First-principles data

r2SCAN+rVV10 gives Ba4NI4Br (space group I222) a mass per unit volume of 4.57 g/cm3, an energy relative to competing phases of 34 meV/atom and a cohesive energy per atom of 3.97 eV atom⁻¹. r2SCAN gives YBiO2Cl2 (space group P21/m) a high-frequency dielectric constant of 4.42. r2SCAN predicts that TlSnTeCl (space group R3m, rhombohedral) has a mass per unit volume of 5.97 g/cm3, an energy relative to competing phases of 53 meV/atom and a cohesive energy per atom of 2.88 eV atom⁻¹. GLLB-SC predicts that cristobalite-type BPO₄ (space group I4̄, tetragonal) (biaxially strained by +2% in the (100) plane) has a direction-averaged hole mass m_h (harmonic mean) of 3.689 m0.